First-principles data

BaCeI₄ in C2/c
functional: r²SCAN+U
Pugh's ductility index (B/G): 1.80
P-wave velocity V_P: 2.60 km s⁻¹
shear-wave speed c_s: 1.47 km s⁻¹
Debye-averaged speed of sound: 1.64 km s⁻¹
θ_D: 140 K
κ_ph,min: 0.25 W/m-K

TaNbCuAl₃ in R3m, uniaxially strained by +2% along [1-100]
functional: vdW-DF3-opt2
atomic volume: 15.1 Å³/atom

NiPt₃Cu₁₂ in P4/mmm
functional: r2SCAN meta-GGA
optical reflectivity R at 450 nm: 58 %
optical reflectivity R at 550 nm: 61 %
optical reflectivity R at 633 nm: 66 %
optical reflectivity R at 650 nm: 66 %

Li₂TlAsS₄ in I-42m
functional: HSE06 hybrid DFT
theoretical electronic band gap: 2.34 eV

Ti₄C₃N in R-3m
functional: r2SCAN meta-GGA
E_form: -1.25 eV atom⁻¹

strontium metatantalate in P-31m
functional: r2SCAN meta-GGA
single-crystal elastic constant C11: 253 GPa
single-crystal elastic constant C12: 132 GPa
single-crystal elastic constant C13: 54.9 GPa
single-crystal elastic constant C33: 100 GPa
single-crystal elastic constant C44: 38.6 GPa
single-crystal elastic constant C15: 17.0 GPa

CaNi2Sb2 in P4/nmm
functional: r2SCAN meta-GGA
Im ε_inter at ħω = 0.5 eV: 64
Im ε_inter at ħω = 0.75 eV: 38
Im ε_inter at ħω = 1 eV: 24
Im ε_inter at ħω = 1.25 eV: 17
Im ε_inter at ħω = 1.5 eV: 11
Im ε_inter at ħω = 2 eV: 8.3

RhRuS₄ in P2₁/c
functional: r2SCAN meta-GGA
d ln μ/d ln V of the magnetic moment μ: 6.01
bulk modulus of elasticity: 153 GPa

EuAu₅ in P6/mmm
functional: r2SCAN meta-GGA
absolute local spin moment on Eu including SOC: 6.81 μB
total spin magnetization with SOC: 7.05 μB per formula unit

Ga₃PAsSb in Cm
functional: r2SCAN meta-GGA
remark: without LO-TO splitting
maximum zone-center phonon frequency (no LO-TO splitting): 353 cm-1

PdPbF₆ in R-3
functional: r2SCAN meta-GGA
m_e*: 1.39 m₀

Ba3Se4I2 in C2/c
functional: r²SCAN+rVV10
single-crystal elastic constant C44: 11.6 GPa
single-crystal elastic constant C55: 17.7 GPa
single-crystal elastic constant C66: 13.5 GPa
single-crystal elastic constant C15: 3.1 GPa
single-crystal elastic constant C25: 0.9 GPa
single-crystal elastic constant C35: -0.6 GPa